## tetragonal LaCoB in P4/nmm, #129
r²SCAN+rVV10 results
modulus of elasticity in shear: 43.8 GPa
modulus of elasticity: 108 GPa
transverse contraction ratio: 0.23
density ρ: 6.51 g/cc
K: 59.1 GPa
universal anisotropy factor AU: 2.5